Compound  Symmetry  Case  Method  Result
Mo3NiGe4  R3  -  DFT (PBEsol)  density ρ 9.08 g/cm³; formation energy ΔE<sub>cp</sub> relative to the most competing phases 92 meV atom⁻¹; density of states at the Fermi level 0.53 per eV per atom
orthorhombic ordered Hf<sub>0.25</sub>Zr<sub>0.25</sub>Ti<sub>0.5</sub>Ge<sub>2</sub>  Pmm2, No. 25  1 + 1 superlattice  DFT (r2SCAN)  density ρ 7.684 g/cm³; ⟨d<sub>NN</sub>⟩ 2.638 Å; unit cell dimension a 3.718 Å; cell parameter along the b axis 3.728 Å; lattice parameter c 14.76 Å; mean interatomic distance between hafnium and its 10 nearest neighbouring atoms 2.866 Å